Sn(BH4)2 [C2] was studied in r2SCAN+rVV10, where its conventional cell volume equals 208.6 Å³ and its number of formula units Z equals 2.